{"formula": "Cu2 Lu1 O4 Sc1", "sg": "P3̄m1, #164", "xc": "WC", "computed energy gap [eV]": 2.47}
{"formula": "Br6 In1 Np1 Pb1", "sg": "P3̄1c, #163", "xc": "hybrid DFT (HSE06)", "computed minimum direct band gap [eV]": 3.47}
{"formula": "Sr3Se2Te", "sg": "P-3m1", "xc": "DFT-LDA", "lowest zone-centre optic mode frequency (negative when imaginary) [cm⁻¹]": 75.06}
{"formula": "Al4 Co4 Ta1 Ti3", "sg": "Pmm2, #25", "xc": "PET-OMat-S (machine-learned potential)", "bulk modulus K [GPa]": 142}
{"formula": "Cl6 K1 Mg1 Mn1", "sg": "C2/c, #15", "xc": "r2SCAN+U+rVV10", "computed minimum direct band gap [eV]": 0.75}
{"formula": "NiAs-type FeN", "sg": "P6₃/mmc, #194", "xc": "DFT (r2SCAN)", "max. atomic-sphere spin moment ms [Bohr magnetons]": 2.89, "splitting between spin-up and spin-down bands averaged over the top 1 eV of filled states [eV]": 0.224, "splitting between spin-up and spin-down bands averaged over the bottom 1 eV of empty states [eV]": 0.11, "max. current spin polarization P_max [%]": 0.0, "energy change from the most favourable altermagnetic order to the most favourable competing order [meV per magnetic atom]": 18}
{"formula": "Bi2 Co1 Rh1", "sg": "Pmm2, #25", "xc": "r2SCAN+rVV10", "remark": "the magnetic order is undecided", "largest atomic magnetic moment [Bohr magnetons]": 1.83, "spontaneous magnetization [T]": 0.25, "absolute DOS spin polarization at EF [%]": 27, "energy advantage of parallel spin alignment over the best alternative arrangement [meV per magnetic atom]": 2.1}
{"formula": "6H-SiC", "sg": "P63mc", "case": "interstitial H", "xc": "r2SCAN with HSE06 band edges", "(+/-) transition level above the valence band [eV]": 1.80, "(+/-) transition level below the conduction band [eV]": 1.12}
{"formula": "K3Ca2TcO6", "sg": "C2/m", "xc": "r2SCAN shifted to the HSE06 gap", "n∞": 2.01, "electronic dielectric constant": 4.04, "Δn(λ → ∞)": 0.251, "double refraction for 589 nm light": 1.904, "threshold energy for direct absorption of 1 per micrometer [eV]": 1.77, "computed absorption threshold measured from the band-gap energy [eV]": 0.01}
{"formula": "2H-Ag", "xc": "DFT (r2SCAN)", "remark": "without LO-TO splitting", "ω_max(Γ) [cm⁻¹]": 163}
{"formula": "SiO₂(amorphous)/HfO₂(largely crystalline) with a layer of TaO_x containing 10.9×10¹⁴ cations/cm²", "xc": "DFT (r2SCAN)", "remark": "a learned potential made the glass; this method failed its lab check", "threshold voltage shift ΔVth [V]": -0.365, "added stack thickness Δt [Å]": 4.900, "energy per cation with respect to the bulk crystalline oxide [eV]": 0.232}
{"formula": "orthorhombic Ag₈SiS₆", "xc": "PBE+D3", "remark": "it relaxed far from the starting structure", "heat of formation [eV/atom]": -0.21}
{"formula": "non-crystalline Cu₆₃N₁₆Ti₁₄Ni₇", "xc": "DFT (r2SCAN)", "remark": "a learned potential made the glass; the alloy has partly unmixed; some cells are partly ordered", "harmonic cV at 100 K [kJ/(kg K)]": 0.249, "harmonic cV at 150 K [kJ/(kg K)]": 0.325, "harmonic cV at 200 K [kJ/(kg K)]": 0.370, "harmonic cV at 250 K [kJ/(kg K)]": 0.397, "harmonic cV at room temperature [kJ/(kg K)]": 0.415, "harmonic cV at 400 K [kJ/(kg K)]": 0.436}
{"formula": "monoclinic ZrO₂", "case": "(F_O–C_O) defect complex", "xc": "DFT (r2SCAN)", "remark": "the host may rearrange around C_O(+4)", "binding energy of the complex for C_O (q = +4) + F_O (q = +1) ⇌ (C_O–F_O) (q = +5) (positive if bound) [eV]": -0.24}
{"formula": "wadeite-type Rb₂TiSi₃O₉", "case": "positive charge carriers (holes)", "xc": "HSE06 with spin–orbit coupling", "thermoelectric power at 600 K and a carrier density of 1e+18 cm⁻³ [μV K⁻¹]": 820, "thermoelectric power at 600 K and a carrier density of 1e+19 cm⁻³ [μV K⁻¹]": 622, "thermoelectric power at 600 K and a carrier density of 1e+20 cm⁻³ [μV K⁻¹]": 424, "thermoelectric power at 600 K and a carrier density of 1e+21 cm⁻³ [μV K⁻¹]": 229}
{"formula": "InAlN2", "sg": "I-42d", "case": "Ni on In's site", "xc": "r2SCAN with HSE06 band edges", "emission linewidth at room temperature for electron capture by the +1 charge state [eV]": 0.43}